{"compound": "Cd3Zn2Se2Te3", "space_group": "Imm2, #44", "method": "HSE06", "conventional cell volume [Å³]": 601.7, "number of atoms in the cell": 20, "volume per atom [Å³]": 30.09}
{"compound": "hexagonal close-packed Ti", "method": "LDA", "conventional cell volume (2 atoms) [Å³]": 32.25}
{"compound": "Sc6TaTe7I7", "space_group": "R32, #155", "method": "optB86b-vdW", "conventional cell volume (hexagonal axes) [Å³]": 4221, "number of formula units Z": 6}
{"compound": "Fe4SiP", "space_group": "P-6, #174", "method": "r²SCAN", "conventional cell volume [Å³]": 202.5, "number of formula units Z": 3}
{"compound": "In6S7", "space_group": "P21/m, #11", "method": "GGA-PBEsol", "conventional cell volume (Z = 2) [Å³]": 586.6}
{"compound": "Na2TiF6", "space_group": "P-31m, #162", "method": "GGA-PBEsol", "conventional cell volume (9 atoms) [Å³]": 116.6}
{"compound": "hexagonal WC", "space_group": "P-6m2", "method": "r²SCAN", "conventional cell volume (2 atoms) [Å³]": 20.84}
{"compound": "chalcopyrite GaAlN2", "method": "CHGNet 0.3.0+D3(BJ) (machine-learned potential)", "conventional cell volume [Å³]": 175.4, "number of formula units Z": 4}
{"compound": "Ag2CdSnTe2Se2", "space_group": "Fmm2, #42", "method": "r²SCAN+rVV10", "conventional cell volume [Å³]": 970.2, "number of atoms in the cell": 32, "volume per atom [Å³]": 30.32}
{"compound": "BaScCu2Si2", "space_group": "P-3m1", "method": "r²SCAN", "conventional cell volume [Å³]": 120.3, "number of atoms in the cell": 6}
{"compound": "MgScHf2N4", "space_group": "Imma, #74", "method": "r²SCAN", "conventional cell volume (Z = 4) [Å³]": 362.2}
{"compound": "TiNbB2", "space_group": "Amm2, #38", "method": "r²SCAN", "conventional cell volume [Å³]": 87.92, "number of atoms in the cell": 8}
{"compound": "In8Al2As8BiSb", "space_group": "Pm", "method": "r²SCAN", "conventional cell volume [Å³]": 580.0, "number of formula units Z": 1, "volume per atom [Å³]": 29.00}
{"compound": "TaMnRu2", "space_group": "P4/mmm, #123", "method": "GAM", "conventional cell volume (4 atoms) [Å³]": 59.78}
{"compound": "LiBe2(BO3)Cl2", "space_group": "R3, #146", "method": "r²SCAN+rVV10", "conventional cell volume (hexagonal axes) [Å³]": 410.4, "number of formula units Z": 3, "volume per atom [Å³]": 15.20}
{"compound": "TiZr4In", "space_group": "P2/m, #10", "method": "r²SCAN+SOC", "conventional cell volume [Å³]": 131.0, "number of atoms in the cell": 6}
{"compound": "Cu3FeSe4", "space_group": "P-43m, #215", "method": "HISS", "conventional cell volume (Z = 1) [Å³]": 174.6}
{"compound": "ordered Mg0.25Cd0.75O", "space_group": "Pm-3m, #221", "method": "GGA-PBEsol", "conventional cell volume [Å³]": 99.03, "number of atoms in the cell": 8}
{"compound": "bcc W", "method": "r²SCAN+SOC", "conventional cell volume (2 atoms) [Å³]": 31.83, "volume per atom [Å³]": 15.92}
{"compound": "In5As4Sb", "space_group": "I-4m2, #119", "method": "AM05", "conventional cell volume [Å³]": 593.8, "number of formula units Z": 2}
{"compound": "LaMnGa3", "space_group": "P4/nmm", "method": "r²SCAN", "conventional cell volume [Å³]": 202.3, "number of formula units Z": 2}
{"compound": "ordered PbSe0.75S0.25", "space_group": "Pm-3m, #221", "method": "PET-OMat-S (machine-learned potential)", "conventional cell volume (8 atoms) [Å³]": 234.4}
{"compound": "full-Heusler LuNi2Sn", "method": "LDA", "conventional cell volume (16 atoms) [Å³]": 241.9}
{"compound": "BaFBr", "space_group": "P-6m2", "method": "PET-OMAD-S (machine-learned potential)", "conventional cell volume (Z = 1) [Å³]": 78.21}
{"compound": "Cu5AuAs2", "space_group": "I4/mmm", "method": "GGA-PBEsol", "conventional cell volume (16 atoms) [Å³]": 379.6}
{"compound": "HfSiO4", "space_group": "P21, #4", "method": "GGA-PBE", "conventional cell volume (24 atoms) [Å³]": 511.3, "volume per atom [Å³]": 21.31}
{"compound": "CsLiF2", "space_group": "Pnma", "method": "r²SCAN", "conventional cell volume [Å³]": 286.1, "number of atoms in the cell": 16}
{"compound": "SrHfPtAs2", "space_group": "I-4m2", "method": "HISS", "conventional cell volume (10 atoms) [Å³]": 227.6, "volume per atom [Å³]": 22.76}
{"compound": "Ba4CaTe5", "space_group": "I4/mmm, #139", "method": "r²SCAN+SOC", "conventional cell volume [Å³]": 839.4, "number of formula units Z": 2}
{"compound": "Zn2SO", "space_group": "P4/mmm, #123", "method": "AM05", "conventional cell volume (4 atoms) [Å³]": 51.43, "volume per atom [Å³]": 12.86}
{"compound": "LaAgMo2O8", "space_group": "I-4, #82", "method": "PET-OMat-S (machine-learned potential)", "conventional cell volume (Z = 2) [Å³]": 346.0}
{"compound": "iodargyrite (AgI)", "method": "revPBE", "conventional cell volume (Z = 2) [Å³]": 153.7}